Calculated properties

Formula & Space group & Method & Result \\
\hline
ZrSiC2 & P63mc & revPBE & cell volume V (Z = 2) 109.4 Å³; volume per atom 13.68 Å³ \\
Na3TeF & Pm-3m & LDA & cell volume V 95.14 Å³; number of formula units Z 1 \\